Calculated properties

At the DFT (r2SCAN) level, La4Zn2O (I4/mmm) shows a unit cell volume (Z = 2) of 377.2 Å³.
According to DFT (r2SCAN), Ba<sub>3</sub>SeO<sub>6</sub> (R-3) has a unit cell volume (hexagonal axes) of 475.2 Å³ and a number of atoms in the cell of 30.
According to DFT (r2SCAN), Hf2Ni3CuAl2 (P3m1) has a unit cell volume (8 atoms) of 114.8 Å³.
According to DFT (PBEsol), Heusler Ni<sub>2</sub>MnSn has a unit cell volume (Z = 4) of 211.8 Å³.
According to DFT (PBE), SrCaHfAlO6 (F-43m) has a unit cell volume (Z = 4) of 493.2 Å³ and a volume per atom of 12.33 Å³.
According to optB88-vdW, iridium diselenide (IrSe<sub>2</sub>) (Pnma) has a unit cell volume (Z = 8) of 488.4 Å³ and a volume per atom of 20.35 Å³.
According to MACE-MPA-0 (machine-learned potential), LaZnSi (P63/mmc) has a unit cell volume (Z = 2) of 134.9 Å³.
According to PET-OMat-S (machine-learned potential), CoNi<sub>2</sub>Sn<sub>2</sub>S<sub>2</sub> (C2/m) has a unit cell volume of 228.5 Å³ and a number of formula units Z of 2.
At the PET-MAD-S 1.6 (machine-learned potential) level, HfTi3Bi2P2 (P3m1) shows a unit cell volume of 154.3 Å³ and a number of formula units Z of 1.
At the DFT (r2SCAN) level, silver dicyanamide (AgC<sub>2</sub>N<sub>3</sub>) (Pnma) shows a unit cell volume of 348.9 Å³ and a number of atoms in the cell of 24.
According to DFT (PBEsol), Sr<sub>3</sub>LaPd<sub>4</sub>As<sub>4</sub> (C2/m) has a unit cell volume of 543.7 Å³ and a number of atoms in the cell of 24.
According to r²SCAN+rVV10, τ-manganese aluminum (P4/mmm) has a unit cell volume (Z = 1) of 26.49 Å³.
At the MACE-MPA-0 (machine-learned potential) level, Pb<sub>2</sub>Cd<sub>2</sub>Se<sub>3</sub>S (I4/mmm) shows a unit cell volume of 420.7 Å³ and a number of formula units Z of 2.
According to MACE-MPA-0 (machine-learned potential), Sc<sub>2</sub>ZrZn<sub>6</sub> (P6/mmm) has a unit cell volume of 156.5 Å³ and a number of atoms in the cell of 9.
According to PET-OMat-S (machine-learned potential), Pd<sub>4</sub>Au<sub>3</sub>Ag<sub>2</sub>In<sub>3</sub> (P-3m1) has a unit cell volume (12 atoms) of 213.2 Å³ and a volume per atom of 17.77 Å³.
According to DFT (r2SCAN), ordered Na<sub>1.75</sub>Li<sub>0.25</sub>O (Pm) has a unit cell volume (12 atoms) of 145.7 Å³.
At the SevenNet-0 (machine-learned potential) level, Ga6P2As3Sb (P-4m2) shows a unit cell volume (Z = 1) of 282.2 Å³.
At the DFT (PBEsol) level, dibarium nitride (Ba<sub>2</sub>N) (R-3m) shows a unit cell volume (hexagonal axes) of 289.8 Å³ and a number of atoms in the cell of 9.
At the hybrid DFT (HSE06) level, Y<sub>2</sub>AgZn<sub>4</sub>Ga<sub>3</sub> (P-4m2) shows a unit cell volume of 186.9 Å³ and a number of formula units Z of 1.
According to r²SCAN+rVV10, Pb<sub>4</sub>SnS<sub>5</sub> (I4/mmm) has a unit cell volume of 516.8 Å³ and a number of formula units Z of 2.
At the DFT (r2SCAN) level, SrLu<sub>3</sub>Ni<sub>2</sub>Ge<sub>6</sub> (P6/mmm) shows a unit cell volume (Z = 1) of 236.0 Å³.
According to DFT (r2SCAN), PbSnS<sub>2</sub> (R-3m) has a unit cell volume (hexagonal axes, Z = 3) of 307.4 Å³.
According to DFT (PBEsol), MoHf<sub>2</sub>C<sub>3</sub> (P6<sub>3</sub>mc) has a unit cell volume of 171.4 Å³, a number of formula units Z of 2 and a volume per atom of 14.29 Å³.
At the rev-vdW-DF2 level, In<sub>4</sub>HfTiSe<sub>6</sub> (Pm) shows a unit cell volume (12 atoms) of 314.1 Å³.